r2SCAN predicts that ZrPbO4 (I-4m2) has a conventional cell volume of 183.7 Å³ and a number of formula units Z of 2.
SevenNet-0 (machine-learned potential) predicts that La3InC (Pm-3m) has a conventional cell volume (Z = 1) of 144.1 Å³.
PBE+D2 gives In1 N4 Sc1 Y2 (I-4m2) a conventional cell volume of 214.4 Å³ and a number of atoms in the cell of 16.
LDA predicts that Al2PSb (P3m1) has a conventional cell volume of 95.77 Å³ and a number of atoms in the cell of 4.
MACE-MPA-0 (machine-learned potential) gives Bi1 La1 Pb2 (P4/mmm) a conventional cell volume of 124.4 Å³, a number of formula units Z of 1 and a volume per atom of 31.10 Å³.
SevenNet-0 (machine-learned potential) predicts that Sr2SnNbO6 (P4/mmm) has a conventional cell volume of 139.5 Å³ and a number of atoms in the cell of 10.
r2SCAN+U+rVV10 predicts that Br2 Cl6 Cr1 Sn3 (C2/m) has a conventional cell volume (24 atoms) of 695.3 Å³.
r2SCANh gives half-Heusler ZrNiSi a conventional cell volume of 193.2 Å³ and a number of atoms in the cell of 12.
PBE predicts that As2 Ca1 Pd2 (I4/mmm) has a conventional cell volume (10 atoms) of 194.7 Å³.
r2SCAN+SOC gives Sr2Ti2As2OF2 (I4/mmm) a conventional cell volume (18 atoms) of 318.2 Å³.
r2SCAN+rVV10 predicts that As1 Au1 C1 (P-1) has a conventional cell volume (72 atoms) of 1169 Å³.
PET-OMat-S (machine-learned potential) predicts that Sn4 Ta3 V1 (Amm2) has a conventional cell volume (Z = 2) of 355.2 Å³ and a volume per atom of 22.20 Å³.